DFT results

W2VSi6 (I4/mmm, No. 139) by r2SCAN meta-GGA => conventional cell volume 236.3 Å³, number of atoms in the cell 18, volume per atom 13.13 Å³